* C8H10Br2CdN6O2 (#2): r2SCAN+rVV10 shifted to the HSE06 gap refractive index extrapolated to infinite wavelength 1.80, ion-clamped dielectric constant 3.23, RI at 589 nm 1.84, birefringence Δn at long wavelengths 0.229, refractive-index anisotropy at 589 nm 0.255, Abbe number 25
* YLiSe2 (#166): r2SCAN shifted to the HSE06 gap refractive index extrapolated to infinite wavelength 2.44, ion-clamped dielectric constant 5.94, RI at 589 nm 2.59, birefringence Δn at long wavelengths 0.094, refractive-index anisotropy at 589 nm 0.126, energy at which direct absorption first reaches 1 per micrometre 3.66 eV
* NpPaCr2O8 (#5): r2SCAN+U shifted to the HSE06 gap refractive index extrapolated to infinite wavelength 2.28, ion-clamped dielectric constant 5.18, RI at 589 nm 2.36, birefringence Δn at long wavelengths 0.255, refractive-index anisotropy at 589 nm 0.293, Abbe number 19
* C7H7N3O6 (P-1): r2SCAN+rVV10 shifted to the HSE06 gap refractive index extrapolated to infinite wavelength 1.80, ion-clamped dielectric constant 3.23, RI at 589 nm 1.88, birefringence Δn at long wavelengths 0.540, refractive-index anisotropy at 589 nm 0.674, Abbe number 12
* WRb3F8 (#36): r2SCAN+U shifted to the HSE06 gap refractive index extrapolated to infinite wavelength 1.54, ion-clamped dielectric constant 2.37, RI at 589 nm 1.55, birefringence Δn at long wavelengths 0.013, refractive-index anisotropy at 589 nm 0.019, energy at which direct absorption first reaches 1 per micrometre 3.60 eV
* Rb2Be(SO4)2·2H2O (#14): r2SCAN shifted to the HSE06 gap refractive index extrapolated to infinite wavelength 1.50, ion-clamped dielectric constant 2.26, RI at 589 nm 1.51, birefringence Δn at long wavelengths 0.008, refractive-index anisotropy at 589 nm 0.008, Abbe number 88
* Mg4GeSe6 (Cc): r2SCAN+rVV10 shifted to the HSE06 gap refractive index extrapolated to infinite wavelength 2.32, ion-clamped dielectric constant 5.38, RI at 589 nm 2.46, birefringence Δn at long wavelengths 0.034, refractive-index anisotropy at 589 nm 0.047, energy at which direct absorption first reaches 1 per micrometre 2.62 eV
* NaPmSe2 (R-3m): r2SCAN+rVV10 shifted to the HSE06 gap refractive index extrapolated to infinite wavelength 2.39, ion-clamped dielectric constant 5.70, RI at 589 nm 2.56, birefringence Δn at long wavelengths 0.137, refractive-index anisotropy at 589 nm 0.185, energy at which direct absorption first reaches 1 per micrometre 3.39 eV
* orthorhombic silver tantalate (#63): r2SCAN shifted to the HSE06 gap refractive index extrapolated to infinite wavelength 2.29, ion-clamped dielectric constant 5.26, RI at 589 nm 2.38, birefringence Δn at long wavelengths 0.007, refractive-index anisotropy at 589 nm 0.010, Abbe number 18
* K2CuBr5 (I4mm): r2SCAN+rVV10 shifted to the HSE06 gap refractive index extrapolated to infinite wavelength 3.44, ion-clamped dielectric constant 11.8, birefringence Δn at long wavelengths 1.815, refractive-index anisotropy at 589 nm 0.909, energy at which direct absorption first reaches 1 per micrometre 0.81 eV
* Zn2CaK3F9 (#164): r2SCAN shifted to the HSE06 gap refractive index extrapolated to infinite wavelength 1.44, ion-clamped dielectric constant 2.09, RI at 589 nm 1.45, birefringence Δn at long wavelengths 0.001, refractive-index anisotropy at 589 nm 0.001, Abbe number 100
* NbAmCa2O6 (#7): r2SCAN shifted to the HSE06 gap refractive index extrapolated to infinite wavelength 2.00, ion-clamped dielectric constant 3.98, RI at 589 nm 2.04, birefringence Δn at long wavelengths 0.033, refractive-index anisotropy at 589 nm 0.035, Abbe number 27